Simulation summary

According to DFT-r2SCAN, ZnRh3B (space group No. 194) has a B0 of 205 GPa.
According to r2SCAN shifted to the HSE06 gap + spin-orbit coupling, Ta3YSe6 (space group No. 182) has a calculated absorption onset energy minus bandgap of 0.64 eV, a direct absorption onset at α = 10 μm⁻¹ of 1.75 eV, a coefficient of direct absorption for 589 nm light of 32 per μm and a limiting efficiency of a 0.5-micrometre-thick solar cell based on the direct absorption spectrum of 14.5 %.